* C12H10N2O5 [No. 2]: r2SCAN+rVV10 shifted to the HSE06 gap n_∞ 1.85, high-frequency dielectric constant ε_∞ 3.42, index of refraction at 589 nm 1.95, long-wavelength refractive-index anisotropy 0.511, birefringence (λ = 589 nm) 0.670, Abbe's number 9.2